Formula & Symmetry & Theory & Result \\
\hline
Ca$_{5}$Pd$_{2}$Sb & #140 & r2SCAN & ε$_{1}$ at 633 nm 0.25; imaginary dielectric function ε$_{2}$(633 nm) 9.9 \\
Pt$_{3}$Sb$_{2}$ & #72 & r2SCAN & second-order elastic constant C$_{44}$ 15.9 GPa; second-order elastic constant C$_{55}$ 2.6 GPa; second-order elastic constant C$_{66}$ 64.5 GPa \\
In$_{4}$Al$_{3}$P$_{2}$Sb$_{5}$ & #160 & PBEsol & heat of formation -0.10 eV atom⁻¹ \\
orthorhombic OsAs$_{2}$(010)/orthorhombic Ca$_{2}$Al$_{2}$O$_{5}$(110) interface & - & r2SCAN+rVV10 & work of interfacial separation 0.68 J/m2; minimum distance across the interface d$_{min}$ 1.80 Å; dipole-induced potential shift at the interface 1.33 eV \\